formula & symmetry & system & method & remark & result \\
\hline
LaAl$_{3}$O$_{6}$ & C2/c & (110) surface plane, terminated by O over LaAlO$_{2}$, from the bulk band edges & HSE & - & surface ionization energy 9.14 eV \\
Mn6Fe7 & I4/mmm & double counting: fixed, bands: pbesol, kelvin: 600 & PBEsol+DMFT at 600 K with a fixed double counting & - & magnetic ions' share of the states at the poorer edge of the gap by DMFT, taken as 0 if there is no gap or a wide band sets it 0.00 %; mean lasting moment of the Mn atoms by DMFT 3.03 μB \\
amorphous Sn-In-Zn-O (cation ratio Sn:In:Zn = 65:21:14) & - & - & r²SCAN+rVV10 & a learned potential made the glass & density 6.50 g/cm³ \\
Ba$_{3}$Dy$_{4}$O$_{9}$ & R32 & - & r²SCAN & - & largest shear thickness coupling k2 0.0 %; largest clamped film e31f 0.22 C/m²; largest harvesting figure 0.27 GPa \\
Pd$_{3}$PtGe$_{4}$ & Pm & - & GGA-PBEsol & - & lowest optical phonon at the zone centre (negative if imaginary) 80.27 cm⁻¹ \\
ordered Sr$_{4}$As$_{0.5}$P$_{2.5}$ & I-4 & - & r²SCAN+rVV10 & - & reflectance (450 nm) 33 %; reflectance (550 nm) 20 %; reflectance (633 nm) 15 %; reflectance (650 nm) 14 % \\
Na$_{2}$TiO$_{3}$ & C2/c & valence-band holes & r²SCAN + SOC & - & Seebeck coefficient at 600 K (doping 1e+18 per cm³) 803 μV/K; Seebeck coefficient at 600 K (doping 1e+19 per cm³) 605 μV/K; Seebeck coefficient at 600 K (doping 1e+20 per cm³) 408 μV/K; Seebeck coefficient at 600 K (doping 1e+21 per cm³) 224 μV/K \\
FePa$_{2}$S$_{6}$ & P2$_{1}$/c & - & r²SCAN & - & Neel temperature 20 K; mean field temperature 34 K; Curie Weiss temperature -75 K; magnon bandwidth 7.1 meV; fastest magnon speed 4.7 km/s; slowest magnon speed 1.1 km/s \\
SrMg5 & P6/mmm & - & r²SCAN & metallic, and in good metals electrons carry most of the heat & bulk over shear modulus 1.42; longitudinal sound speed 5.41 km/s; transverse sound speed 3.26 km/s; mean sound speed 3.61 km/s; Debye temperature 354 K; minimum lattice thermal conductivity 0.72 W/(m K) \\
Cs$_{3}$Pu(PO$_{4}$)$_{2}$ & C2/m & - & r²SCAN+U & - & other spins edge below the valence band top 2.08 eV; other spins edge above the conduction band bottom 1.38 eV \\
ZnGeO$_{3}$ & Amm2 & - & r²SCAN & - & strongest Raman line 847 cm-1; strongest Raman line percent of area 46; strongest Raman line efficiency 110 ×10⁻⁹ per cm per sr; total Raman efficiency 250 ×10⁻⁹ per cm per sr; mean electronic permittivity 3.11 \\
NiAu$_{4}$Zn$_{3}$ & P4/mmm & neutral Au vacancy (V$_{\mathrm{Au}}$) (next to 6 Au, 4 Ni and 4 Zn), 32-atom supercell, elemental reference states & WC & doubtful: it includes the strain energy of another functional's geometry & defect formation energy 1.82 eV \\
Ca$_{2}$RhAlO$_{6}$ & C2/m & - & r²SCAN & - & volume 10.7 Å³/atom \\
Cu3Al & P4/mmm & - & r²SCAN & - & interband ε2 (3 eV) 12; interband ε2 (5 eV) 6.8 \\
Ni3Ga & Pm-3m & - & r²SCAN & - & bulk modulus 203 GPa \\
Fe$_{5}$Co$_{3}$PtNi & P4mm & - & GGA-PBEsol & doubtful & energy of formation -0.02 eV/atom \\
PdAu$_{6}$Zn$_{2}$ & C2/m & - & r²SCAN & - & absorption of a small sphere in water (400 to 700 nm) 26 μm²/μm³; absorption of a small sphere in water (700 to 1350 nm) 2.5 μm²/μm³ \\
Ga(NH$_{3}$)F$_{3}$ & Aem2 & (100) surface plane, terminated by half a layer of F over H$_{2}$F, from the bulk band edges & r²SCAN+rVV10 & - & surface ionization energy 9.64 eV \\
ordered HfS$_{0.5}$Se$_{1.5}$ & - & neutral Se vacancy (V$_{\mathrm{Se}}$) (site 2 of 3) in a sheet, supercell of 36 atoms & HSE12 & - & largest spin moment on one atom 0.224 μB \\
ZrFe4Si2 & P42/mnm & - & GGA-PBEsol & - & energy of formation -0.58 eV/atom \\
MnCoP & Pnma & dilute B substitutional on P (B$_{\mathrm{P}}$) & r²SCAN & with a chemical potential of -1.55 eV for the replaced atom & heat of solution from its element -0.30 eV \\
Hf$_{3}$TaAu$_{8}$ & Immm & - & GGA-PBEsol & - & energy of formation -0.42 eV/atom \\
SbOCl$_{2}$ & Fddd & - & HSE06+D3 & - & calculated band gap 2.16 eV \\
Y$_{8}$Si$_{3}$AsTe$_{4}$ & R-3m & - & r²SCAN+rVV10 & - & mean Bader charge (Y) 1.74 e; mean Bader charge (Si) -2.13 e; mean Bader charge (As) -1.91 e; mean Bader charge (Te) -1.40 e \\
RhPt$_{3}$Ga$_{2}$ & Pmc2$_{1}$ & - & r²SCAN & - & electrons per atom (filled shells, Rh 4d) 8.4; band centre from the Fermi level (filled shells, Rh 4d) -2.25 eV; electrons per atom (filled shells, Pt 5d) 9.0; band centre from the Fermi level (filled shells, Pt 5d) -3.49 eV; electrons per atom (filled shells, Ga 4s) 1.1; band centre from the Fermi level (filled shells, Ga 4s) -7.67 eV \\
C$_{5}$H$_{4}$N$_{2}$O$_{3}$Te$_{2}$ & P-1 & - & mTASK & - & hole mass (harmonic mean over directions) 3.022 m_e \\
IrC$_{3}$O$_{3}$Cl & Pma2 & - & HSE & - & calculated band gap 1.45 eV \\
K$_{2}$ZnO$_{2}$ & I4/mmm & - & LDA & doubtful: it includes the strain energy of another functional's geometry & energy of formation -1.49 eV/atom \\
ordered BeGeAs$_{1.5}$P$_{0.5}$ & C2 & - & r²SCAN & signs depend on the cell's orientation & Pockels coefficient (r61) 1.01 pm/V; Pockels coefficient (r12) 0.99 pm/V; Pockels coefficient (r41) -0.97 pm/V; Pockels coefficient (r63) -0.84 pm/V; Pockels coefficient (r43) -0.84 pm/V; Pockels coefficient (r52) -0.84 pm/V \\
Zr$_{6}$FeAs$_{2}$ & P-62m & - & r²SCAN & - & net moment 0.00 μB/atom \\
Mg$_{2}$Rh$_{4}$AlSi & P4/mmm & - & r²SCAN & - & mean Bader basin volume (Mg) 4.7 Å³; mean Bader basin volume (Rh) 20.1 Å³; mean Bader basin volume (Al) 6.0 Å³; mean Bader basin volume (Si) 12.0 Å³ \\
Ti$_{4}$N & Pm-3m & - & r²SCAN & - & energy of formation -0.82 eV/atom \\